Computed values

orthorhombic YPdAs [Pnma], at 300 K / r2SCAN (remark: metallic, and in good metals electrons carry most of the heat; the lattice part leaves out scattering by electrons, so may be too high) / κ_lat: 2.0 W m-1 K-1 / isotopically pure lattice thermal conductivity: 2.0 W m-1 K-1 / κph with boundary scattering for 100 nm grains: 1.5 W m-1 K-1 / phonon thermal diffusivity: 0.98 mm²/s / constant-volume heat capacity: 2.07 MJ/(m³ K) / heat-capacity-weighted phonon–phonon linewidth in per cent of frequency: 2.3
trigonal CaMg₅P₄ [P3̄m1], at 300 K / r2SCAN / κ_lat: 3.0 W m-1 K-1 / isotopically pure lattice thermal conductivity: 3.0 W m-1 K-1 / κph with boundary scattering for 100 nm grains: 2.4 W m-1 K-1 / phonon thermal diffusivity: 1.7 mm²/s / constant-volume heat capacity: 1.80 MJ/(m³ K) / heat-capacity-weighted phonon–phonon linewidth in per cent of frequency: 3.0